Calculated properties

PET-OMat-S+D3(BJ) (machine-learned potential) run on Mg3PbSe4 in P-43m (remark: without LO-TO splitting) finished: highest phonon wavenumber at q = 0 (without LO–TO splitting) = 280 cm⁻¹
PET-MAD-S 1.6 (machine-learned potential) run on Al3P2N in Imm2 (remark: without LO-TO splitting) finished: highest phonon wavenumber at q = 0 (without LO–TO splitting) = 658 cm⁻¹